When rhombohedral Ti4MoC5 (space group R-3m, #166) is calculated with r²SCAN, the magnetic moment per formula unit is 0.00 μB.

We ran DFT-LDA on tetragonal VCuCd2 (space group P4/mmm, #123) and found that its magnetic moment per formula unit is 0.00 μB.

When trigonal Ni45Ag14Ge16 (space group P-3, #147) is calculated with r²SCAN (remark: the magnetic order is undecided), the magnetic moment per formula unit is 1.77 μB.

We ran r²SCAN on trigonal CuSbS2 (space group P3m1, #156) and found that its magnetic moment per formula unit is 0.00 μB.

When orthorhombic CuPS (space group Pbcn, #60) is calculated with r²SCAN, the magnetic moment per formula unit is 0.00 μB.

We ran r2SCAN+rVV10 on rhombohedral NaLuS2 (space group R-3m, #166) and found that its magnetic moment per formula unit is 0.00 μB.

We ran HSE on monoclinic Rb2KScF6 (space group P21/c, #14) and found that its magnetic moment per formula unit is 0.00 μB.

When tetragonal Sc2W (space group P4/nmm, #129) is calculated with r²SCAN (remark: the magnetic order is undecided), the magnetic moment per formula unit is 1.73 μB.

When tetragonal Co8Ni23In (space group P4/mmm, #123) is calculated with r²SCAN (remark: the magnetic order is undecided), the magnetic moment per formula unit is 31.86 μB.

When tetragonal HfSeI (space group P42/mmc, #131) is calculated with rev-vdW-DF2, the magnetic moment per formula unit is 0.00 μB.

When orthorhombic CaU3P4 (space group Cmmm, #65) is calculated with r²SCAN, the magnetic moment per formula unit is 7.55 μB.

We ran rev-vdW-DF2 on tetragonal Cs2HgPdBr6 (space group I4/mmm, #139) and found that its magnetic moment per formula unit is 0.00 μB.

When monoclinic BaFe2TiO6 (space group Cm, #8) is calculated with r2SCAN+U (remark: the magnetic order is undecided), the magnetic moment per formula unit is 1.25 μB.

We ran GGA-PBEsol on cubic Mn2CoSn (space group F-43m, #216) (remark: doubtful; other calculations of this phase find no net moment) and found that its magnetic moment per formula unit is 3.0 μB.

We ran r²SCAN on tetragonal Ti3FeAs2 (space group P-4m2, #115) and found that its magnetic moment per formula unit is 0.00 μB.

We ran DFT-LDA on GdLaPd4 (space group F-43m) (remark: another spin order may be lower) and found that its magnetic moment per formula unit is 6.95 μB.

We ran GGA-PBEsol on monoclinic HfTi3CrN4 (space group Cm, #8) and found that its magnetic moment per formula unit is 0.31 μB.

We ran r2SCAN+rVV10 on monoclinic RbAgRuBr6 (space group C2, #5) and found that its magnetic moment per formula unit is 0.00 μB.

When hexagonal CrNi5 (space group P-62m, #189) is calculated with r²SCAN, the magnetic moment per formula unit is 5.53 μB.

We ran r²SCAN on monoclinic Ti4VGa (space group P21/m, #11) and found that its magnetic moment per formula unit is 0.00 μB.

We ran r2SCAN+rVV10 on orthorhombic Ge3SiTe4 (space group Pmn21, #31) and found that its magnetic moment per formula unit is 0.00 μB.

When Fe3CoPtNi (space group P4mm) is calculated with GGA-PBEsol (remark: another spin order may be lower), the magnetic moment per formula unit is 11.02 μB.

When cubic Ti3AlO (space group Pm-3m, #221) is calculated with r²SCAN (remark: the magnetic order is undecided), the magnetic moment per formula unit is 1.41 μB.

We ran PBEsol+SOC on FePt2Cd (space group P4/mmm) (remark: other calculations of this phase find no net moment) and found that its magnetic moment per formula unit is 3.47 μB.